Calculated properties

When orthorhombic CoTe2 in Pnnm is calculated with DFT-r2SCAN, the magnetic moment per formula unit is 1.00 μB. We ran DFT-r2SCAN on Li2PtSn in F-43m, #216 and found that its magnetic moment is 0.00 μB/formula unit. We ran DFT-PBE on CeTa2B6 in Immm, #71 and found that its total magnetic moment per formula unit is 0.00 μB. We ran DFT-r2SCAN on LiIn in Fd-3m and found that its magnetic moment is 0.00 μB per formula unit. When Ba2CrTeO6 in Fm-3m, #225 is calculated with DFT-PBEsol (remark: another spin order may be lower), the magnetic moment is 2.08 μB/formula unit. We ran DFT-r2SCAN on IrZnGa2 in P4_2nm, #102 and found that its total spin moment per formula unit is 0.00 μB. We ran DFT-PBE on K2AgMnF6 in Fm-3m (remark: another spin order may be lower) and found that its magnetic moment per formula unit is 4.0 μB. When Ca2YAgSe4 in Cmmm is calculated with r²SCAN+rVV10, the total spin moment is 0.00 μB per formula unit.